{"formula": "Cmc21 SrBi2Ta2O9(110) on Pbam Ca2SnO4(010)", "xc": "r²SCAN+rVV10", "W_sep [J/m^2]": 1.67, "d_min (film–substrate) [angstrom]": 2.19, "dipole-induced potential shift at the interface [eV]": 1.11}